Computed values

Within PBE, Hf2TiVSe8 [Pm] is found to have a unit cell volume (12 atoms) of 307.8 Å³ and a volume per atom of 25.65 Å³.